Simulation summary

formula	symmetry	case	functional	remark	result
RbAg₃TiSe₄	P4̄3m	-	r2SCAN+rVV10 shifted to the HSE06 gap	-	n(0) 2.32; ε_inf 5.40; index of refraction at 589 nm 2.52; direct absorption edge (α = 1 μm⁻¹) 2.86 eV; theoretical onset–gap separation (E_onset − E_gap) 0.72 eV; direct absorption edge (α = 10 μm⁻¹) 3.05 eV
Sr₃Au₄Bi₂	C2/m	-	r2SCAN+rVV10	-	G 23.4 GPa; E-modulus 61.2 GPa; Poisson ratio (ν) 0.31; crystal density 9.78 g/cm³; bulk modulus B 47.5 GPa; universal elastic anisotropy index 0.61
Ti₆CSe₂	C2/m	-	r2SCAN	-	spectral width of the hyperbolic region 0.00 eV; CIELAB chroma 3; L* value 76.8; a* (CIE 1976 L*a*b*) 1; b* 3; lowest principal plasma energy 2.45 eV
Ga₂GeSe	I4̄2d	germanium vacancy	DD-RSH-CAM	further charges may be stable	transition level ε(2+/0) measured from the VBM 0.30 eV; transition level ε(2+/0) measured down from the CBM 1.03 eV; transition level ε(0/2-) measured from the VBM 0.79 eV; transition level ε(0/2-) measured down from the CBM 0.55 eV